compound; symmetry; theory; result
Cs2PoCl6; Fm-3m; r2SCAN+rVV10; unit cell volume (36 atoms) 1144 Å³
2H-Ag; -; revPBE; unit cell volume (2 atoms) 36.50 Å³
RbNiBr3; P63/mmc; PBE; "unit cell volume 303.5 Å³; number of formula units Z 2"
C14H6Mn2O6; P-1; PET-OMAD-S+D3(BJ) (machine-learned potential); "unit cell volume 325.1 Å³; number of formula units Z 1; volume per atom 11.61 Å³"
Fe2NiIrPt; P4mm; r2SCAN; "unit cell volume 131.2 Å³; number of formula units Z 2"
CaZn2; Imma; PBEsol; unit cell volume (Z = 4) 240.8 Å³
B-Nb2O5; -; SevenNet-0+D3(BJ) (machine-learned potential); "unit cell volume 345.0 Å³; number of formula units Z 4; volume per atom 12.32 Å³"
Pb2ZnO2Cl2; C2/m; r2SCAN+rVV10; unit cell volume (Z = 2) 276.9 Å³
Hf2WPt; Cmmm; PBEsol; unit cell volume (Z = 2) 141.9 Å³
LaRhSi; P4/nmm; r2SCAN+rVV10; "unit cell volume 125.9 Å³; number of atoms in the cell 6; volume per atom 20.98 Å³"
wurtzite CuI; P63mc; WC; "unit cell volume 106.7 Å³; number of formula units Z 2"
U3Co2Ge7; Cmmm; r2SCAN; "unit cell volume 435.8 Å³; number of formula units Z 2"
Hf2NbIn; P4/mmm; r2SCAN; "unit cell volume 83.56 Å³; number of formula units Z 1; volume per atom 20.89 Å³"
Ti3OsB4; Amm2; r2SCAN; "unit cell volume (16 atoms) 161.8 Å³; volume per atom 10.11 Å³"
MgZnCoF6; P-31c; r2SCAN+U; "unit cell volume 200.5 Å³; number of formula units Z 2"
Fe3AlO6; R32; PBE+U; unit cell volume (hexagonal axes, 60 atoms) 602.4 Å³